At the r2SCAN+rVV10 level, Rb6Po2S (P-62m, hexagonal) shows a density of 4.17 g/cm³, an energy above competing phases of 11 meV/atom and a cohesive energy of 2.55 eV/atom.
According to r2SCAN, Ti4C3N (Cmmm, orthorhombic) has a volume of 9.9 Å³ per atom.
At the r2SCAN level, VSbO4 (Pmn21, orthorhombic) shows a volume of 16.6 Å³ per atom.
At the r2SCAN+rVV10 level, BaSrNCl (R3m) shows a static dielectric constant of 18.4.
At the PBE0@PBE level, cubic antiperovskite Ca3NSb shows a calculated smallest direct gap of 1.976 eV.
At the r2SCAN level, ReCoIr4 (Amm2, orthorhombic) shows a largest atomic moment of 1.82 μB, a magnetisation of 0.00 T, a size of the spin polarisation at Fermi level of 0.0 % and a lead of parallel spins over the best other order of -33 meV per magnetic atom.
According to PBE, V2CrSi3B3 (Cmcm) has a formation energy of -0.56 eV per atom.
According to PBE, ScNiSi2 (Cmcm, orthorhombic) has a density of 4.63 g/cm³, a cohesive energy of 5.18 eV/atom and a states at Fermi level of 0.60 per eV per atom.